Q: What does DFT-r2SCAN give for Cu2SBr2 (space group C2/m)?
A: The CIELAB lightness is 38, the CIE a* is 4, the b* is -10 and the C* is 11.

Q: What does DFT-r2SCAN give for PtAu2Sn4 (space group C2/m)?
A: The CIELAB lightness is 86, the CIE a* is 1, the b* is -1 and the C* is 2.

Q: What does DFT-r2SCAN give for BaZnAlGe2 (space group I-4m2)?
A: The CIELAB lightness is 72, the CIE a* is -1, the b* is -7 and the C* is 7.

Q: What does r2SCAN+rVV10 give for Sr2InBi4 (space group P-4m2)?
A: The CIELAB lightness is 67, the CIE a* is -3, the b* is -12 and the C* is 13.

Task: estimate the DFT-r2SCAN result for Pd3Au4Zn4 (space group Immm).
Answer: CIELAB lightness 86, CIE a* 1, b* 17 and C* 17

Task: estimate the DFT-r2SCAN result for SrPd3Ga2 (space group P6/mmm).
Answer: CIELAB lightness 84, CIE a* -3, b* 12 and C* 12

Q: What does DFT-r2SCAN give for IrAuSb4 (space group P21/c)?
A: The CIELAB lightness is 81, the CIE a* is -1, the b* is 4 and the C* is 4.

Q: What does DFT-r2SCAN give for SrCu2GaAl (space group Imm2)?
A: The CIELAB lightness is 85, the CIE a* is 0.00, the b* is 6 and the C* is 6.

Q: What does DFT-r2SCAN give for Ca2LaGaO (space group P4/mmm)?
A: The CIELAB lightness is 73, the CIE a* is 0.00, the b* is 0.00 and the C* is 1.

Q: What does DFT-r2SCAN give for MgNiRuGe (space group F-43m)?
A: The CIELAB lightness is 75, the CIE a* is 4, the b* is 3 and the C* is 5.

Task: estimate the r2SCAN+rVV10 result for RbAg2Br6 (space group C2/m).
Answer: CIELAB lightness 46, CIE a* 1, b* 12 and C* 12

Task: estimate the DFT-r2SCAN result for Ba2CaPt2 (space group P4/mbm).
Answer: CIELAB lightness 67, CIE a* -1, b* -4 and C* 4